Computed values

Formula  Space group  Theory  Result
Ba2SnAl  Cm  PET-OMat-S (machine-learned potential)  unit cell volume (8 atoms) 346.8 Å³; volume per atom 43.35 Å³
PV  I4$_1$md  CHGNet 0.3.0 (machine-learned potential)  volume of the conventional unit cell (8 atoms) 106.0 Å³
HfCrFe2  P4/mmm  DFT-PBEsol  unit cell volume (Z = 1) 50.68 Å³
CNb$_2$P MAX phase  -  DFT-PBEsol  unit cell volume 106.6 Å³; number of formula units Z 2; volume per atom 13.33 Å³
kesterite Cu$_2$Se$_4$SnZn  I$\bar{4}$  DFT (LDA)  conventional cell volume (Z = 2) 353.1 Å³; volume per atom 22.07 Å³
BMn  I4$_1$/amd  DFT-r2SCAN  unit cell volume (16 atoms) 134.2 Å³
CeGaO3  Pnma  SevenNet-l3i5 (machine-learned potential)  conventional cell volume (Z = 4) 241.9 Å³
InAl2As3  Imm2  PET-OMat-S+D3(BJ) (machine-learned potential)  cell volume (12 atoms) 293.8 Å³